HSE06 predicts that hexagonal Ni12Pt2Si7 (P-6, #174) (remark: doubtful: it relaxed to a cell whose proportions differ from the given one's by over 8%) has a DOS near EF (about ±0.4 eV) of 0.183 states/eV per atom.
r2SCAN predicts that a neutral indium antisite on the rhodium site (In_Rh) in tetragonal InMnRh2 (P4/mmm, #123) (biaxially strained by -1% in the (001) plane, cell of 32 atoms) has a DOS near EF (about ±0.4 eV) of 0.329 states/eV per atom, a spin polarization near EF of 31.16 %, a net spin magnetization integrated over the cell of 37 Bohr magnetons and a largest local spin magnetic moment μ_spin of 4.009 Bohr magnetons.
vdW-DF3-opt2 predicts that monoclinic Ir3Si2 (C2/m, #12) has a DOS near EF (about ±0.4 eV) of 0.227 states/eV per atom.
r2SCAN predicts that Cu substituting for Pd (next to 4 Ag and 8 Pd) in Pd6AuAg (P4/mmm) (1 in 24) has a DOS near EF (about ±0.4 eV) of 1.037 states/eV per atom.
r²SCAN+D3(BJ) predicts that iodine incorporated on the selenium sublattice (I_Se) in 2H-NbSe2 (on 1 of 16 sublattice sites) (remark: doubtful: the cells may differ in a second way, such as a distortion that only some of them made, so their differences needn't come from the stated change) has a DOS near EF (about ±0.4 eV) of 0.555 states/eV per atom.
HSE12s gives niobium incorporated on the zirconium sublattice (Nb_Zr) in hexagonal AlC2Ta2Zr (P63/mmc, #194) (on 1 of 8 sublattice sites) a DOS near EF (about ±0.4 eV) of 0.249 states/eV per atom.
PBEsol gives hexagonal Co6Ge4Hf (P-6m2, #187) a DOS near EF (about ±0.4 eV) of 0.782 states/eV per atom.
PBEsol gives trigonal CuPd2Sc3 (P-3m1, #164) a DOS near EF (about ±0.4 eV) of 0.741 states/eV per atom, a GH of 39.21 GPa, an aggregate Young's modulus Y (VRH) of 105.7 GPa, an elastic stiffness constant C11 of 173.7 GPa, an elastic stiffness constant C12 of 90.09 GPa and an elastic stiffness constant C13 of 82.79 GPa.
HSE06 predicts that a neutral iridium-site vacancy (V_Ir) (12-fold site) in hexagonal CrIr2 (P-62m, #189) (27-atom host supercell) has a DOS near EF (about ±0.4 eV) of 0.678 states/eV per atom.
HSE06 predicts that CaRhIn4 (Pmma) has a DOS near EF (about ±0.4 eV) of 0.222 states/eV per atom.
PBEsol gives orthorhombic RhSn2 (Cmce, #64) ((010) in-plane biaxial strain of -1%) a DOS near EF (about ±0.4 eV) of 0.376 states/eV per atom, an E(ε) − E(0) of 2.770 meV/atom and an average in-plane normal stress (+ tensile, − compressive) of -2.178 GPa.
PBEsol predicts that chlorine incorporated on the selenium sublattice (Cl_Se) in tetragonal OSeU (P4/nmm, #129) (12.5% Cl doping) (remark: doubtful) has a DOS near EF (about ±0.4 eV) of 1.751 states/eV per atom and a spin polarization near EF of 93.35 %.
r2SCAN predicts that rhombohedral CdMgNSc (R3m, #160) has a DOS near EF (about ±0.4 eV) of 0.512 states/eV per atom and a total-energy difference E − E(ordered P2/m) of -165.7 meV/atom.
r2SCAN predicts that carbon incorporated on the boron sublattice (C_B) (site 1 of 3) in orthorhombic B4Mo2NbV (Amm2, #38) (on 1 of 12 sublattice sites) has a DOS near EF (about ±0.4 eV) of 0.411 states/eV per atom.
LDA gives trigonal CNTi2 (P-3m1, #164) a DOS near EF (about ±0.4 eV) of 0.278 states/eV per atom.
HSE06+D3(BJ) predicts that iodine incorporated on the selenium sublattice (I_Se) (site 1 of 8) in trigonal ordered TaW0.5Mo0.5Se4 (P3m1, #156) (on 1 of 24 sublattice sites) has a DOS near EF (about ±0.4 eV) of 0.273 states/eV per atom.
SCAN+rVV10 gives silver incorporated on the nickel sublattice (Ag_Ni) (site 1 of 3) in hexagonal CrNi7 (P-6m2, #187) (on 1 of 21 sublattice sites) a DOS near EF (about ±0.4 eV) of 1.151 states/eV per atom, a spin polarization near EF of -25.05 % and a largest local spin magnetic moment μ_spin of 2.746 Bohr magnetons.
HSE06 predicts that a neutral In vacancy (site 5 of 8) in In8N7As (Pm) (32-atom cell) (remark: doubtful: the cell, or its vacuum, may be too small for this result) has a DOS near EF (about ±0.4 eV) of 0.087 states/eV per atom.
r²SCAN+SOC predicts that a neutral lanthanum-site vacancy (V_La) in hexagonal CuLaMg (P-62m, #189) (27-atom host supercell) has a DOS near EF (about ±0.4 eV) of 0.812 states/eV per atom.
PBEsol gives Mg4Mn4SiGe3 (I4mm) a DOS near EF (about ±0.4 eV) of 0.544 states/eV per atom, a spin polarization near EF of -10.80 %, a GH of 54.36 GPa, an aggregate Young's modulus Y (VRH) of 136.7 GPa, a highest Γ-point phonon frequency of the simulation cell of 357.6 cm⁻¹ and a largest local spin magnetic moment μ_spin of 1.978 Bohr magnetons.
TASK gives LaCoNb2O7Br (P4/mmm) (-0.75% biaxial strain in the (001) plane) a DOS near EF (about ±0.4 eV) of 0.238 states/eV per atom, a spin polarization near EF of -97.90 % and a largest local spin magnetic moment μ_spin of 2.689 Bohr magnetons.
HSEsol gives nickel incorporated on the platinum sublattice (Ni_Pt) (site 3 of 4) in tetragonal HfPt9Zn2 (P4/mmm, #123) (on 1 of 18 sublattice sites) a DOS near EF (about ±0.4 eV) of 0.542 states/eV per atom.
r²SCAN+SOC predicts that a neutral yttrium-site vacancy (V_Y) in tetragonal GaSrY (P4/nmm, #129) (24-atom host supercell) has a DOS near EF (about ±0.4 eV) of 0.828 states/eV per atom.
SG4 gives hexagonal GaMg14Sn (P-6m2, #187) a DOS near EF (about ±0.4 eV) of 0.418 states/eV per atom.
r2SCAN gives orthorhombic Co2RuSi2 (Fmmm, #69) a DOS near EF (about ±0.4 eV) of 1.093 states/eV per atom and a highest Γ-point phonon frequency of the simulation cell of 544.4 cm⁻¹.
OFR2 predicts that monoclinic AuCa2O3 (C2/m, #12) has a DOS near EF (about ±0.4 eV) of 0.089 states/eV per atom.
PBEsol gives Ni2ZrTi (C2/m) (2 + 2 superlattice) a DOS near EF (about ±0.4 eV) of 0.856 states/eV per atom.
HISS gives 2H-NbS2 (P63/mmc, #194) a DOS near EF (about ±0.4 eV) of 0.600 states/eV per atom.
HISS gives silver incorporated on the magnesium sublattice (Ag_Mg) in hexagonal B2Mg (on 1 of 24 sublattice sites) a DOS near EF (about ±0.4 eV) of 0.164 states/eV per atom.
r²SCAN+rVV10 predicts that a neutral cobalt-site vacancy (V_Co) (9-fold site) in hexagonal Co2In4Sc3 (P-6, #174) (27-atom host supercell) has a DOS near EF (about ±0.4 eV) of 0.545 states/eV per atom, a spin polarization near EF of -17.60 %, a net spin magnetization integrated over the cell of 0.789 Bohr magnetons and a largest local spin magnetic moment μ_spin of 1.066 Bohr magnetons.
HISS predicts that trigonal CoFeGeRu (P3m1, #156) (67% unlike-species pairs, P3m1 ordering) has a DOS near EF (about ±0.4 eV) of 0.181 states/eV per atom, a spin polarization near EF of 65.86 % and a largest local spin magnetic moment μ_spin of 3.445 Bohr magnetons.
r2SCAN gives TiMnIrRu (P-43m) a DOS near EF (about ±0.4 eV) of 0.590 states/eV per atom, a spin polarization near EF of 70.57 %, a largest local spin magnetic moment μ_spin of 3.943 Bohr magnetons and a total-energy difference E − E(ordered F-43m) of -0.360 meV/atom.